CaLaNi in Cmcm by r2SCAN -> 11 component of the elastic stiffness tensor in Voigt notation 61.3 GPa, 12 component of the elastic stiffness tensor in Voigt notation 17.2 GPa, 13 component of the elastic stiffness tensor in Voigt notation 33.5 GPa, 22 component of the elastic stiffness tensor in Voigt notation 34.7 GPa, 23 component of the elastic stiffness tensor in Voigt notation 25.6 GPa, 33 component of the elastic stiffness tensor in Voigt notation 44.4 GPa
C16H24AgKN4O12 in I4/m by r²SCAN+rVV10 -> 16 component of the elastic stiffness tensor in Voigt notation -6.7 GPa
Ni2ZnP2 in C2/m by r2SCAN -> 44 component of the elastic stiffness tensor in Voigt notation 42.0 GPa, 55 component of the elastic stiffness tensor in Voigt notation 61.2 GPa, 66 component of the elastic stiffness tensor in Voigt notation 76.3 GPa, 15 component of the elastic stiffness tensor in Voigt notation 5.1 GPa, 25 component of the elastic stiffness tensor in Voigt notation -10.5 GPa, 35 component of the elastic stiffness tensor in Voigt notation 1.4 GPa
VCo3Zn2 in Cmmm by r2SCAN -> 44 component of the elastic stiffness tensor in Voigt notation 121 GPa, 55 component of the elastic stiffness tensor in Voigt notation 122 GPa, 66 component of the elastic stiffness tensor in Voigt notation 49.3 GPa